Q: What does the Bethe-Salpeter equation (on r²SCAN's bands) give for HfO₆Se₂ in P3̄?
A: The Bethe-Salpeter binding energy Eb of the first singlet exciton is 1.064 eV, the first bright exciton energy above S1 is 0.000 meV, the energy of the first non-dark singlet exciton relative to the lowest singlet is 0.000 meV, the total oscillator strength f_tot of the first bright exciton is 4.69 per nm³, the f_osc (first bright exciton, optimal polarization) is 7.0 per nm³ and the energy of the lowest singlet exciton relative to the lowest triplet is 680.5 meV.